compound & space group & system & method & remark & result \\
\hline
monoclinic ordered CuAlTe$_{1.5}$Se$_{0.5}$ & C2 & free carriers (electrons) & r2SCAN with spin–orbit coupling & - & Seebeck coefficient at 600 K (doping 1e+18 per cm³) -400 μV/K; Seebeck coefficient at 600 K (doping 1e+19 per cm³) -222 μV/K; Seebeck coefficient at 600 K (doping 1e+20 per cm³) -137 μV/K; Seebeck coefficient at 600 K (doping 1e+21 per cm³) -80 μV/K \\
rhombohedral AlGeS & R$\bar{3}$m & temp. 600 K & r2SCAN+rVV10 & - & frequency below which heat is carried in 100 nm grains (50%) 96 cm-1; frequency below which heat is carried in 100 nm grains (90%) 197 cm-1 \\
Bi2(SeO3)3 & P21/c & - & r2SCAN & - & nearest neighbours (Se–O) 1.70 Å; nearest neighbours (Bi–O) 2.25 Å \\
tetragonal Mg$_{30}$ZnCrO$_{32}$ & P4/mmm & - & r2SCAN+U & - & energy above hull 28 meV/atom; density 3.77 g/cm³ \\
hexagonal Y$_3$Co$_4$Al$_{12}$ & P6$_3$/mmc & - & r2SCAN & metallic, and in good metals electrons carry most of the heat & bulk over shear modulus 1.24; longitudinal sound speed 7.37 km/s; transverse sound speed 4.59 km/s; mean sound speed 5.06 km/s; Debye temperature 603 K; minimum lattice thermal conductivity 1.5 W/(m K) \\
tetragonal Sr$_2$Au$_3$Ga$_4$Al & P$\bar{4}$m2 & - & r2SCAN & metallic, and in good metals electrons carry most of the heat & transverse sound speed 1.76 km/s; mean sound speed 1.98 km/s; Debye temperature 213 K; minimum lattice thermal conductivity 0.52 W/(m K) \\
orthorhombic La$_2$TiO$_5$ & Pnma & La vacancy, 4c site (0.14, 0.25, 0.56), most favorable growth conditions for this defect & r2SCAN with HSE06 band edges & further charges may be stable & formation energy with Fermi level at valence band top (charge +3) 2.45 eV; formation energy with Fermi level at valence band top (charge +2) 2.66 eV; formation energy with Fermi level at valence band top (charge +1) 3.90 eV; formation energy with Fermi level at valence band top (charge 0) 5.03 eV; formation energy with Fermi level at valence band top (charge -1) 6.26 eV; formation energy with Fermi level at valence band top (charge -3) 9.37 eV \\
L10 FePt & - & +2% uniaxial strain parallel to [100] & PET-OMat-S (machine-learned potential) & without LO-TO splitting & top optical phonon 217 cm⁻¹ \\
trigonal ZnTiTeO$_6$ & P$\bar{3}$1c & - & r2SCAN & - & strongest infrared line 318 cm-1; strongest infrared line's intensity 3116 km/mol; total infrared intensity 8893 km/mol; highest polar longitudinal frequency 742 cm-1 \\
Be2Si2As3P & C2 & C on P's site, in the growth that favours it most & r2SCAN with HSE06 band edges & - & formation energy with Fermi level in mid gap 1.46 eV \\
TlCdCl3 & Pnma & - & r2SCAN+rVV10 and r2SCAN & - & strongest infrared line 170 cm-1; strongest infrared line's intensity 129 km/mol; total infrared intensity 758 km/mol; highest polar longitudinal frequency 244 cm-1 \\
hexagonal CsCaScF$_6$ & P$\bar{6}$ & - & HSE06 & - & lowest optical phonon at the zone centre (negative if imaginary) 63.40 cm⁻¹ \\
C2N2SeS2 & Pnma & - & HSE06 & - & calculated band gap 3.1 eV \\
orthorhombic Ca$_3$Ga$_4$O$_9$ & Cmm2 & - & HSE06 & - & calculated band gap 4.4 eV \\
tetragonal CaLaMg & I4mm & - & r2SCAN & - & quadrupole coupling size (La) 32.7 MHz; highest NQR line (La) 7.01 MHz; field gradient Vzz (Mg) 0.06 ×10²¹ V/m²; field gradient's asymmetry (Mg) 0.00; quadrupole coupling size (Mg) 0.280 MHz; highest NQR line (Mg) 0.084 MHz \\
HgCd2Te2Se & Cmc21 & - & r2SCAN+rVV10 and r2SCAN & - & elastic constant (C44) 11.0 GPa; elastic constant (C55) 11.0 GPa; elastic constant (C66) 11.8 GPa \\
monoclinic InAsS(10$\bar{1}$) & P2$_1$/m & top layer S, then As & r2SCAN+rVV10 & - & tensile surface stress averaged over directions 1.3 N/m \\
pyrochlore Nd$_2$Pt$_2$O$_7$(100) & - & top layer a half-occupied layer of Nd$_2$Pt$_2$, then O, from the bulk band edges & HSE06 & 4f levels left out & surface electron affinity 1.4 eV \\
tetragonal TiV$_4$W$_3$ & P4/mmm & - & r2SCAN & metallic, and in good metals electrons carry most of the heat & bulk over shear modulus 3.81; longitudinal sound speed 5.03 km/s; transverse sound speed 2.22 km/s; mean sound speed 2.50 km/s; Debye temperature 305 K; minimum lattice thermal conductivity 0.88 W/(m K) \\
tetragonal La$_2$CoN$_2$ & I4/mmm & - & r2SCAN & - & resistivity times mean free path along worst axis 44.1 ×10⁻¹⁶ Ω m² \\
monoclinic NiCo(TeO$_3$)$_2$ & C2 & - & HSE06 & - & sizes of the largest moments within atomic spheres (Co) 2.53 μB; sizes of the largest moments within atomic spheres (Ni) 1.71 μB \\
orthorhombic Sr$_2$ScGaTe$_5$ & Cmc2$_1$ & - & r2SCAN+rVV10 & - & elastic constant (C11) 82.5 GPa; elastic constant (C12) 18.9 GPa; elastic constant (C13) 26.3 GPa; elastic constant (C22) 52.0 GPa; elastic constant (C23) 28.0 GPa; elastic constant (C33) 54.1 GPa \\
monoclinic CuSeS & P2/m & - & r2SCAN & - & nearest neighbours (S–S) 2.04 Å; nearest neighbours (Se–Se) 2.31 Å; nearest neighbours (Cu–Se) 2.48 Å \\
orthorhombic KSrAsO$_4$ & P2$_1$2$_1$2$_1$ & - & r2SCAN & - & quadrupole coupling size (Sr) 28.4 MHz; highest NQR line (Sr) 4.59 MHz; field gradient Vzz (As) -1.83 ×10²¹ V/m²; field gradient's asymmetry (As) 0.26; quadrupole coupling size (As) 13.7 MHz; highest NQR line (As) 6.94 MHz \\
low quartz (SiO$_2$) & - & complex of a Hf dopant on a Si site and the Li interstitial & r2SCAN & - & metastable transition level above valence band (+1/0) 5.55 eV \\
orthorhombic Ta$_3$WMn$_4$ & Pmmm & - & r2SCAN & - & permittivity at 633 nm (ε1) 20; permittivity at 633 nm (ε2) 35 \\
Zr4BeB7 & P6/mmm & - & r2SCAN & - & energy of formation -1.0 eV per atom \\
tetragonal RhPt$_2$Zn$_5$ & I4/mmm & - & r2SCAN & - & states at the Fermi level per eV per atom of its element (Rh 4d) 0.39; states at the Fermi level per eV per atom of its element (Pt 5d) 0.16; states at the Fermi level per eV per atom of its element (Zn 3d) 0.008 \\
trigonal BaAlAsPO$_8$ & P3m1 & - & PBEsol & - & volume 14 Å³ per atom \\
tetragonal Ba$_2$LaPt$_4$Sn$_3$ & P$\bar{4}$m2 & - & r2SCAN & - & mean Bader basin volume (Ba) 26.4 Å³; mean Bader basin volume (La) 22.1 Å³; mean Bader basin volume (Pt) 28.3 Å³; mean Bader basin volume (Sn) 22.8 Å³ \\
orthorhombic Y$_3$ScSi$_2$ & Immm & - & r2SCAN & - & mean Bader charge (Y) 1.39 e; mean Bader charge (Sc) 0.71 e; mean Bader charge (Si) -2.44 e \\
tetragonal AgBiOTe & P4/nmm & - & r2SCAN & - & bulk modulus 72 GPa \\